{"formula": "niobium tungsten indium selenide Nb11W2InSe2", "sg": "#123", "xc": "DFT-r2SCAN", "conventional cell volume [Å³]": 301.6, "number of formula units Z": 1}
{"formula": "TiCuNiAl intermetallic", "sg": "#99", "xc": "PET-OMat-S (machine-learned potential)", "cell volume [Å³]": 53.16, "number of formula units Z": 1}
{"formula": "Ti2MnPt2CoAl2", "sg": "P-4m2", "xc": "PET-OMat-S (machine-learned potential)", "conventional cell volume [Å³]": 111.5, "number of atoms in the cell": 8, "volume per atom [Å³]": 13.93}
{"formula": "palladium telluride PdTe5", "sg": "#164", "xc": "DFT-r2SCAN", "unit cell volume [Å³]": 172.0, "number of atoms in the cell": 6}